Simulation summary

Task: estimate the r²SCAN result for MnCr₂Se₄ (space group Fd3̄m, #227).
Answer: site moments (Mn) 4.24 μB, site moments (Cr) 3.05 μB and site moments (Se) -0.09 μB

Q: What does r²SCAN give for Ni₃RhPd (space group P1̄, #2)?
A: The site moments (Rh) is 0.88 μB and the site moments (Pd) is 0.32 μB.

Task: estimate the r²SCAN result for Mn₄AuS₈ (space group F4̄3m, #216).
Answer: site moments (Au) -0.11 μB and site moments (Mn) 3.32 μB

Task: estimate the r²SCAN result for Co2VGa (space group Fm-3m).
Answer: site moments (Co) 1.12 μB

Q: What does r²SCAN+U+rVV10 give for Cs2KCu2Cl6 (space group C2/m)?
A: The site moments (Cu) is 0.31 μB.

Q: What does r²SCAN+U give for CrHfVO₆ (space group P4₂nm, #102)?
A: The site moments (Cr) is 2.34 μB and the site moments (V) is 0.19 μB.

Q: What does r²SCAN give for NaAg₂EuF₈ (space group I422, #97)?
A: The site moments (Ag) is 0.57 μB, the site moments (Eu) is 5.96 μB and the site moments (F) is 0.09 μB.

Q: What does r²SCAN give for Li₂YMnSe₄ (space group P2/m, #10)?
A: The site moments (Mn) is 4.06 μB.

Task: estimate the r²SCAN+rVV10 result for CsCdUTe₃ (space group Cmcm, #63).
Answer: site moments (U) 2.84 μB

Task: estimate the r²SCAN+U+rVV10 result for Cu₂AuF₈ (space group C2/m, #12).
Answer: site moments (Cu) 0.56 μB and site moments (Au) -0.06 μB

Q: What does r²SCAN+U+rVV10 give for Cu2InCl6 (space group C2/c)?
A: The site moments (Cu) is 0.33 μB.

Task: estimate the r²SCAN result for RbPuP2S7 (space group P21/c).
Answer: site moments (Pu) 4.80 μB

Q: What does r²SCAN give for MnPdZnGa (space group F-43m)?
A: The site moments (Mn) is 3.89 μB, the site moments (Pd) is 0.12 μB and the site moments (Ga) is -0.06 μB.

Task: estimate the r²SCAN+U result for Tl₆PuBr₈ (space group P3̄1m, #162).
Answer: site moments (Pu) 5.48 μB

Q: What does r²SCAN+U+rVV10 give for NaCrGe₂Cl₈ (space group P1̄, #2)?
A: The site moments (Cr) is 2.72 μB.

Q: What does r²SCAN give for Rb₄KF₆ (space group R3̄c, #167)?
A: The site moments (F) is 0.17 μB.

Task: estimate the r²SCAN+rVV10 result for C₇H₅CuN₃O₂ (space group Pnma, #62).
Answer: site moments (Cu) 0.63 μB and site moments (O) 0.06 μB

Q: What does r²SCAN give for Ta2VRu (space group Fm-3m)?
A: The site moments (Ta) is -0.10 μB, the site moments (V) is 0.91 μB and the site moments (Ru) is 0.09 μB.

Q: What does r²SCAN+U give for PuF₃ (plutonium trifluoride) (space group P6₃/mmc, #194)?
A: The site moments (Pu) is 4.48 μB.

Q: What does r²SCAN give for MoCr₂Pt₉ (space group P4/mmm, #123)?
A: The site moments (Mo) is 0.78 μB and the site moments (Cr) is 3.24 μB.

Task: estimate the r²SCAN result for Ba7Au4Zn (space group Cm).
Answer: site moments (Zn) 0.09 μB

Task: estimate the r²SCAN result for ScCoBN (space group P4/nmm, #129).
Answer: site moments (Co) 0.12 μB

Task: estimate the r²SCAN+U result for Mn3Fe2Ge3O12 (space group Ia-3d).
Answer: site moments (Mn) 4.41 μB, site moments (Fe) -4.04 μB and site moments (O) -0.06 μB

Q: What does r²SCAN give for PuTcPH₂ (space group Cmcm, #63)?
A: The site moments (Pu) is 4.21 μB, the site moments (Tc) is -0.10 μB and the site moments (P) is -0.09 μB.

Task: estimate the r²SCAN+U result for Na₆NpO₆ (space group R3̄, #148).
Answer: site moments (Np) 1.09 μB and site moments (O) -0.05 μB

Task: estimate the r²SCAN+U result for Tutton's salt Cs₂Ni(SO₄)₂·6H₂O.
Answer: site moments (Ni) 1.74 μB

Task: estimate the r²SCAN result for EuPd(IO₃)₄ (space group P1, #1).
Answer: site moments (Eu) 6.55 μB and site moments (Pd) 0.16 μB

Q: What does r²SCAN+U give for ZnMoF₅ (space group P2₁/c, #14)?
A: The site moments (Mo) is 1.71 μB.

Q: What does r²SCAN+U give for CuCrTaO₆ (space group P4₂nm, #102)?
A: The site moments (Cu) is 0.99 μB and the site moments (Cr) is -1.66 μB.

Q: What does r²SCAN give for Cr₄SbSe₈ (space group R3̄m, #166)?
A: The site moments (Sb) is 0.04 μB.

Q: What does r²SCAN give for V₁₂FeSi₃ (space group Pmmm, #47)?
A: The site moments (Fe) is -1.49 μB.

Task: estimate the r²SCAN+U result for MgMnSbO₆ (space group P3̄1c, #163).
Answer: site moments (Mn) 2.58 μB and site moments (O) -0.15 μB